First-principles data

Within r²SCAN, Sc2RuIn (101) (#123) (terminated by half a plane of Ru over Sc) is found to have a Δz of surface Ru (positive away from the slab center) of -0.43 angstrom. Within r²SCAN, the (010) surface of MgTe2O5 (Pbcn) (ending in MgO3 over 2 Te) is found to have a Δz of surface O (positive away from the slab center) of 0.12 angstrom and a Δz of surface Mg (positive away from the slab center) of -0.30 angstrom.